DFT results

## ε-VO(PO4) in Cc
r²SCAN results
elastic constant (C46): -8.1 GPa

## Rh3PtZn4 in P4/mmm, tetragonal
r²SCAN results
elastic constant (C11): 265 GPa
elastic constant (C12): 166 GPa
elastic constant (C13): 161 GPa
elastic constant (C33): 271 GPa
elastic constant (C44): 109 GPa
elastic constant (C66): 111 GPa

## Sc2HfRh3Ge3 in Amm2
r²SCAN results
elastic constant (C11): 243 GPa
elastic constant (C12): 123 GPa
elastic constant (C13): 131 GPa
elastic constant (C22): 275 GPa
elastic constant (C23): 105 GPa
elastic constant (C33): 264 GPa

## LiBaBS3 in P2_1/c, monoclinic
r²SCAN results
elastic constant (C44): 20.7 GPa
elastic constant (C55): 19.7 GPa
elastic constant (C66): 21.2 GPa
elastic constant (C15): -4.1 GPa
elastic constant (C25): 3.4 GPa
elastic constant (C35): 10.1 GPa

## Fe3(AsO4)2(O2)4 in P1, triclinic
r2SCAN+U results
elastic constant (C44): 40.0 GPa
elastic constant (C55): 21.8 GPa
elastic constant (C66): 14.7 GPa
elastic constant (C14): -8.5 GPa
elastic constant (C15): -9.2 GPa
elastic constant (C16): 3.2 GPa

## zinc metasilicate ilmenite
r²SCAN results
elastic constant (C15): 1.8 GPa

## nabimusaite (KCa12Si4O18(SO4)2F)
r²SCAN results
elastic constant (C11): 181 GPa
elastic constant (C12): 75.0 GPa
elastic constant (C13): 50.6 GPa
elastic constant (C33): 135 GPa
elastic constant (C44): 44.7 GPa
elastic constant (C14): -4.6 GPa

## Ag2AlBSe4 in I-4, tetragonal
r²SCAN results
elastic constant (C16): 0.0 GPa

## MgPt2Al9 in I41/amd
r²SCAN results
elastic constant (C11): 156 GPa
elastic constant (C12): 73.0 GPa
elastic constant (C13): 86.5 GPa
elastic constant (C33): 177 GPa
elastic constant (C44): 44.3 GPa
elastic constant (C66): 43.0 GPa

## HfTe in P-6m2, hexagonal
r²SCAN results
elastic constant (C11): 148 GPa
elastic constant (C12): 69.5 GPa
elastic constant (C13): 88.0 GPa
elastic constant (C33): 205 GPa
elastic constant (C44): 108 GPa

## Y2MgMnO6 in C2/m, monoclinic
r2SCAN+U results
elastic constant (C46): -2.2 GPa

## (NH4)2MoO4 in C2/m, monoclinic
r2SCAN+rVV10 results
elastic constant (C44): 3.5 GPa
elastic constant (C55): 15.6 GPa
elastic constant (C66): 2.2 GPa
elastic constant (C15): 7.8 GPa
elastic constant (C25): 7.8 GPa
elastic constant (C35): 10.0 GPa

## ScTa4Mn5 in P4/mmm, tetragonal
r²SCAN results
elastic constant (C11): 340 GPa
elastic constant (C12): 77.9 GPa
elastic constant (C13): 84.5 GPa
elastic constant (C33): 219 GPa
elastic constant (C44): 84.9 GPa
elastic constant (C66): 77.6 GPa

## MnCoGe in Pnma, orthorhombic
r²SCAN results
elastic constant (C44): 77.3 GPa
elastic constant (C55): 70.7 GPa
elastic constant (C66): 70.5 GPa

## Y2Pt6Si in C2/m, monoclinic
r²SCAN results
elastic constant (C44): 35.6 GPa
elastic constant (C55): 37.6 GPa
elastic constant (C66): 88.3 GPa
elastic constant (C15): 12.5 GPa
elastic constant (C25): -3.9 GPa
elastic constant (C35): 13.0 GPa

## CaCu5Ge2 in Immm
r²SCAN results
elastic constant (C44): 14.1 GPa
elastic constant (C55): 52.2 GPa
elastic constant (C66): 38.9 GPa